Within r²SCAN+rVV10, ScInTe$_{3}$ in R3c is found to have a mass density of 5.76 g/cc, a ΔE vs. competing phases of 76 meV/atom and an atomisation energy per atom of 3.73 eV atom⁻¹. Within r²SCAN+rVV10, MnGeSe3 in R-3 (at 300 K) (remark: metallic, and in good metals electrons carry most of the heat; the lattice part leaves out scattering by electrons, so may be too high) is found to have a lattice thermal conductivity of 3.7 W/m·K, a lattice thermal conductivity without isotope scattering of 3.8 W/m·K, a lattice thermal conductivity at a grain size of 100 nm of 2.7 W/m·K, a thermal diffusivity due to phonons of 2.1 mm²/s, a volumetric heat capacity at constant volume of 1.73 MJ/(m³ K) and a heat-capacity-weighted mean anharmonic linewidth relative to frequency (%) of 1.8. Within DFT-r2SCAN, ZrNbAs in Pmmn is found to have an average volume of zirconium atoms by Bader partitioning of 15.9 Å³, an average volume of niobium atoms by Bader partitioning of 16.2 Å³ and an average volume of arsenic atoms by Bader partitioning of 23.0 Å³. ordered Pt$_{2}$Ge$_{0.5}$Si$_{0.5}$ in P4/mmm was studied in DFT-r2SCAN, where its absorption cross section per unit volume of a small sphere in water from 400 to 700 nm equals 20 μm²/μm³ and its absorption cross section per unit volume of a small sphere in water from 700 to 1350 nm equals 4.7 μm²/μm³.